DFT results

CuGaU (P6<sub>3</sub>/mmc, No. 194)
functional: r²SCAN
remark: doubtful; without LO-TO splitting
highest Γ-point phonon frequency: 187 cm^-1

C<sub>6</sub>H<sub>3</sub>F<sub>3</sub> (C2/c, No. 15), at 6 GPa
functional: rVV10
remark: doubtful
hole effective mass (harmonic mean over directions): 3.614 m0

Ba<sub>6</sub>F<sub>3</sub>N<sub>2</sub>P (C2/m, No. 12)
functional: r2SCAN+rVV10
E<sub>f</sub>: -2.08 eV/atom

Ga<sub>3</sub>Sr<sub>2</sub>Zn<sub>2</sub> (C2/m, No. 12)
functional: r²SCAN
strontium 4d density of states at the Fermi energy per eV per strontium atom: 0.67
zinc 3d density of states at the Fermi energy per eV per zinc atom: 0.010
gallium 4s density of states at the Fermi energy per eV per gallium atom: 0.029
gallium 4p density of states at the Fermi energy per eV per gallium atom: 0.42

Al4C2SeS (I-4), Ca on Al's site
functional: the study of a defect (r2SCAN, along one configuration coordinate)
defect luminescence FWHM at room temperature: 0.35 eV
defect electron-phonon coupling strength (Huang-Rhys S): 6.8

Co<sub>2</sub>O<sub>7</sub>Pd<sub>2</sub> (Fd-3m, No. 227)
functional: r2SCAN+U
real part of the dielectric constant at a wavelength of 633 nm: 6.0
imaginary part of the relative permittivity at 633 nm: 4.0

CHfInZr (R3m, No. 160)
functional: r²SCAN
E<sub>f</sub>: -0.81 eV/atom

wurtzite cadmium(II) selenide (P6<sub>3</sub>mc, No. 186), point defect Y<sub>Cd</sub>
functional: r2SCAN+rVV10 with HSE06 band edges
remark: further charges may be stable
(+1/0) CTL above the VBM: 1.57 eV
(+1/0) CTL below the CBM: 0.02 eV

Ag<sub>3</sub>RbSe<sub>2</sub> (C2/m, No. 12), (110) surface plane, 8.3 Å thin film
functional: HSE
conduction band minimum below the vacuum level: 2.50 eV

GeO<sub>6</sub>Pd<sub>2</sub> (Pnnm, No. 58)
functional: r²SCAN
modulus of rigidity: 96.9 GPa
E: 247 GPa
lateral contraction ratio ν: 0.27
calculated density: 6.78 g/cm^3
hydrostatic bulk modulus: 167 GPa
universal elastic anisotropy (A<sub>U</sub>): 0.83

N<sub>6</sub>OP<sub>4</sub> (Pnnm, No. 58), point defect Cu<sub>i</sub>
functional: DD-RSH-CAM
remark: further charges may be stable
(+2/+1) CTL above the VBM: 2.13 eV
(+2/+1) CTL below the CBM: 5.60 eV
(+1/-1) CTL above the VBM: 4.82 eV
(+1/-1) CTL below the CBM: 2.91 eV

CaLa<sub>2</sub>B<sub>10</sub>O<sub>19</sub> (lanthanum calcium borate) (C2, No. 5), T = 300 K
functional: r²SCAN
heat-carrier mean free path (median): 44 nm
median v<sub>g</sub> (heat carriers): 3.5 km s⁻¹
median lifetime of the phonons responsible for heat conduction: 9.8 ps